DFT results

HSEsol+SOC predicts that SrIn4Bi2 (No. 12) has a unit cell volume (Z = 2) of 399.6 Å³ and a volume per atom of 28.55 Å³.
r2SCAN gives ScAg2In (No. 225) a unit cell volume of 306.1 Å³ and a number of atoms in the cell of 16.
MS1 predicts that PtCu6Ge (P-6m2) has a unit cell volume of 97.53 Å³ and a number of formula units Z of 1.
r²SCAN+rVV10 gives MnGeON (No. 129) a unit cell volume (Z = 2) of 109.0 Å³.
HSE06 gives Rb2UBr6 (Fm-3m) a unit cell volume (36 atoms) of 1392 Å³ and a volume per atom of 38.66 Å³.
r2SCAN predicts that YMnNi4 (F-43m) has a unit cell volume (Z = 4) of 326.6 Å³.
PBE gives CoNiSi2 (No. 25) a unit cell volume (4 atoms) of 45.86 Å³.
r2SCAN gives Mg3NCl2I (No. 6) a unit cell volume (Z = 1) of 165.1 Å³.
WC gives CaInAlGe2 (No. 156) a unit cell volume (Z = 1) of 114.9 Å³.
EAM (force field) gives L11 NiCu (No. 166) a unit cell volume (hexagonal axes, Z = 3) of 68.44 Å³.
r²SCAN+U gives LaMoO3 (Pnma) a unit cell volume of 269.2 Å³ and a number of formula units Z of 4.
r2SCAN predicts that ScCd2Sn (No. 123) has a unit cell volume of 86.92 Å³ and a number of atoms in the cell of 4.
r2SCAN predicts that KNiP3O9 (No. 146) has a unit cell volume (hexagonal axes) of 613.6 Å³ and a number of formula units Z of 3.
HSE06 predicts that LiICl2 (No. 194) has a unit cell volume of 220.4 Å³ and a number of atoms in the cell of 8.
r²SCAN+D3(BJ) gives AgScSnO4 (No. 82) a unit cell volume of 247.1 Å³ and a number of atoms in the cell of 14.
r²SCANh gives YMoO3 (No. 62) a unit cell volume of 242.4 Å³ and a number of atoms in the cell of 20.
LDA predicts that CaZn2P2 (No. 164) has a unit cell volume of 90.12 Å³ and a number of atoms in the cell of 5.
r2SCAN predicts that HoSc7Se2 (No. 28) has a unit cell volume of 482.8 Å³, a number of atoms in the cell of 20 and a volume per atom of 24.14 Å³.
MACE-MPA-0 (machine-learned potential) predicts that Ba2CaPbO (No. 123) has a unit cell volume (Z = 1) of 154.5 Å³.
BLYP+D3 gives Cs2MgGeS4 (No. 121) a unit cell volume of 495.8 Å³, a number of formula units Z of 2 and a volume per atom of 30.99 Å³.
r²SCAN+rVV10 gives W2MoPt (No. 47) a unit cell volume (4 atoms) of 62.14 Å³.
r²SCAN+rVV10 predicts that HgAs2Cl6 (C2/c) has a unit cell volume (36 atoms) of 1026 Å³ and a volume per atom of 28.50 Å³.
PBEsol gives SrPbCdO2Br2 (No. 8) a unit cell volume of 315.2 Å³ and a number of atoms in the cell of 14.
r2SCAN predicts that Hg2TeS (No. 69) has a unit cell volume (32 atoms) of 847.1 Å³.